Simulation summary

According to PBEsol, PbSi3Ge4 (R3m) (-2.25% biaxial strain in the (0001) plane, other dimensions held) has a theoretical band gap of 0.00 eV.
At the r²SCAN level, FrCs8 (I4/mmm) shows a mean Bader basin volume (Fr) of 164.6 Å³ and a mean Bader basin volume (Cs) of 117.6 Å³.
At the r²SCAN+rVV10 level, KZnScTe3 (Cmcm) shows a formation energy of -1.16 eV/atom.
At the r²SCAN level, Fe3Co (011) (Immm) (outermost layer a half layer of Fe, subsurface Fe and Co) shows a surface energy of 2.80 J/m2.
At the r²SCAN level, ZrCo4Sn6 (I-42m) shows a sizes of spin moments (with spin-orbit coupling, Co) of 0.27 μB and a net spin moment (with spin-orbit coupling) of 0.91 μB per formula unit.
According to PBEsol, CoNi2Ag (R-3m) has a density of states within about 0.2 eV of the Fermi level of 1.205 states/eV per atom, a mean Fermi velocity of 2.900 10⁵ m/s, a spin polarisation near the Fermi level of -72.11 % and a largest spin moment on one atom of 1.780 μB.
At the r²SCAN+rVV10 level, Rb3K2NaI6 (C2/m) shows a mean Bader charge (Rb) of 0.82 e, a mean Bader charge (K) of 0.83 e, a mean Bader charge (Na) of 0.88 e and a mean Bader charge (I) of -0.83 e.
According to r²SCAN, BaAgBr3 (C2/m) has a static dielectric constant of 7.5.
According to r²SCAN+rVV10, MnPS3(001) [C2/m] with a Rb2PtCl6(111) [Fm-3m] overlayer has a work of separation of 0.25 J/m², a shortest distance across of 3.67 Å and an interface dipole of -0.04 eV.
According to r²SCAN, MoRh2 (Pnma) has a volume of 14.2 Å³/atom.
At the r²SCAN+rVV10 level, CaPt4Bi12 (Im-3) shows a theoretical band gap with spin-orbit coupling of 0.00 eV.
At the r²SCAN level, Y3InO6 (Cmc21) shows an electrons per atom (filled shells, Y 4d) of 1.2, a band centre from the valence band top (filled shells, Y 4d) of -2.09 eV, an electrons per atom (filled shells, In 5s) of 0.6, a band centre from the valence band top (filled shells, In 5s) of -4.60 eV, an electrons per atom (filled shells, In 5p) of 0.7 and a band centre from the valence band top (filled shells, In 5p) of -2.61 eV.
According to r²SCAN, La2Cu (I4/mmm) has a resistivity times mean free path along worst axis of 25.6 ×10⁻¹⁶ Ω m² and a spin polarisation of current of -10 %.
According to LDA, hexagonal LaBr3 (0001) (6.7 Å thick layer) (remark: doubtful: it includes the strain energy of another functional's geometry) has a surface energy of 0.51 J/m2.
At the r²SCAN level, Ta2IrGa3 (P63/mmc) shows a plasma frequency of 3.17 eV, a rms Fermi velocity of 3.84 ×10⁵ m/s, a resistivity times mean free path of 19.9 ×10⁻¹⁶ Ω m², a lowest plasma frequency of 2.82 eV, a highest plasma frequency of 3.77 eV and a resistivity times mean free path along best axis of 13.8 ×10⁻¹⁶ Ω m².
At the r²SCAN+rVV10 level, C24H30CdN4O10S2 (C2) shows an electron mass (along b) of 1.7 m_e.